{"formula": "Sr4MgV3O12", "sg": "I4/mmm", "xc": "r2SCAN+U", "VB1–VB2 splitting in the spin channel of the VBM [eV]": 0.83}
{"formula": "tetragonal W3Si4 (tungsten silicide)", "sg": "I4/mmm", "xc": "optB88-vdW", "remark": "doubtful: it includes the strain energy of another functional's geometry", "formation energy per atom [eV per atom]": -0.16}